GAM run on MgAl2O4 in R3m finished: energy relative to the Fd-3m structure = 44.34 meV/atom